Hf₂NP (R3̄m) | PBE | conventional cell volume (hexagonal axes): 177.8 Å³ | number of atoms in the cell: 12 | volume per atom: 14.82 Å³
beta-InSe (P6₃/mmc) | PBE+D4 | conventional cell volume (Z = 4): 237.5 Å³
wurtzite BeTe | r2SCANh | conventional cell volume: 90.24 Å³ | number of atoms in the cell: 4 | volume per atom: 22.56 Å³
CsNbMoO₆ (Cc) | r2SCAN | conventional cell volume (Z = 4): 571.7 Å³
HfZr₃O₈ (I4̄2m) | r2SCAN | conventional cell volume: 269.2 Å³ | number of formula units Z: 2
PtRh₃Al₄ (Im3̄m) | HSE06 | conventional cell volume (16 atoms): 214.5 Å³ | volume per atom: 13.41 Å³
SnGe₃Se₄ (Cm) | PBEsol | conventional cell volume: 367.2 Å³ | number of formula units Z: 2
BaSi (Cmcm) | r2SCAN+rVV10 | conventional cell volume: 248.6 Å³ | number of formula units Z: 4
Cr2(SO4)3 (R-3) | rev-vdW-DF2 | conventional cell volume (hexagonal axes, Z = 6): 1265 Å³
Pd₃P₂S₈ (P3̄m1) | OFR2 | conventional cell volume (13 atoms): 300.7 Å³
RbPbI₃ (I4/mcm) | r2SCAN | conventional cell volume (Z = 4): 960.3 Å³
MnTe (P6₃/mmc) | PBEsol (remark: not the ground state) | conventional cell volume (Z = 2): 83.38 Å³ | volume per atom: 20.84 Å³
Sr₂IrPtCN (F222) | HSE06 | conventional cell volume: 921.1 Å³ | number of formula units Z: 8
CoNiAsP (Pmm2) | PBEsol | conventional cell volume (Z = 2): 102.0 Å³
Hf2Ti3CN4 (R-3m) | r2SCAN | conventional cell volume (hexagonal axes): 316.0 Å³ | number of atoms in the cell: 30
Ge₅Sn (P3̄m1) | r2SCAN | conventional cell volume: 297.8 Å³ | number of atoms in the cell: 12